Simulation summary

Compound; Space group; Case; Theory; Result; lab value
Mn2Ba3O8; R-3m; -; DFT (r2SCAN); "D_calc 5.34 g/cm3; formation energy with respect to competing phases -63 meV per atom; cohesive energy E_c 5.28 eV/atom"; density = 5.25 g/cm³
TlOF; Pmmn; -; r2SCAN+rVV10; heat of formation -1.37 eV/atom; -
KNa2Al3F12; C2; -; DFT (r2SCAN); "electronic part of the relative permittivity (ε_el) 1.74; lowest optic-mode frequency ω_opt,min 50 cm⁻¹; highest phonon frequency at Γ with the non-analytical term correction 793 cm⁻¹; Pekar factor 1/ε_∞ − 1/ε_0 0.366"; -
BeLaSi; P-6m2; -; DFT (r2SCAN); total magnetic moment per atom 0.25 μB/atom; -
CoYSi2; Cmcm; -; DFT (r2SCAN); volume per atom 16.1 A^3/atom; -
Ta2O5(0 1 0); Cmmm; 13.1 Å slab; MACE-MPA-0+D3(BJ) (machine-learned potential); specific surface energy 0.92 J m-2; -
BiPbO2I; C2/m; -; DFT (r2SCAN); theoretical smallest direct band-gap energy E_g,dir 2.48 eV; -
Al5Pd; I4/mcm; -; phonons alone in r2SCAN, at 300 K; electron mean free path λ at room temperature (r2SCAN) 13.4 nm; -
InMnY; P3m1; -; DFT (r2SCAN); "D_calc 6.30 g/cm3; formation energy with respect to competing phases 104 meV per atom; cohesive energy E_c 3.56 eV/atom; D(E_F) 0.53 per eV per atom"; -
rock-salt CsF; Fm-3m; -2% biaxial strain in the (001) plane; HSE06@PBE; theoretical direct band gap 7.617 eV; -
matlockite-type SrFCl; -; -; HSE06@PBE; theoretical direct band gap 7.338 eV; -
Sn2SeS; P21/m; -; DFT (r2SCAN); electron effective mass 0.24 m₀; -
Heusler AlPt2Sc; -; -; DFT (PBE); volume per atom 16.3 A^3/atom; -
tetradymite-type Sb2SeTe2; R-3m; sheet, 2 layers; CHGNet 0.3.0+D3(BJ) (machine-learned potential); cleavage energy 0.39 J m-2; -
Ag5Gd2In3O10; R-3m; -; DFT (r2SCAN); heat of formation -1.66 eV/atom; -
trirutile-type Al2TeO6; -; -; an optimally tuned hybrid with spin-orbit coupling; theoretical band gap E_g 5.43 eV; -